With r²SCAN+rVV10, we obtain for AgBi2S3Br (No. 11) a ΔE_f of -0.44 eV per atom.
Calculations on LaSeI (No. 194) with HSEsol yield a ΔE_f of -1.79 eV per atom.